{"compound": "SrMg7Ag5", "space_group": "Imm2", "method": "r²SCAN", "Sr 4d projected DOS at the Fermi level (states/eV per Sr atom)": 1.09, "Ag 4d projected DOS at the Fermi level (states/eV per Ag atom)": 0.037}
{"compound": "NbSn₂S₃Se₃", "space_group": "No. 156", "system": "at p = 2 GPa", "method": "r²SCAN+D3(BJ)", "lowest zone-center optical phonon frequency (negative if imaginary) [1/cm]": 26.98}